{"compound": "Ga₂PdPt₃Y₂", "space_group": "#156", "method": "PBEsol", "unit-cell volume [Å³]": 145.8, "number of atoms in the cell": 8}
{"compound": "Na₂Te", "space_group": "#194", "method": "PBE", "unit-cell volume (6 atoms) [Å³]": 170.0}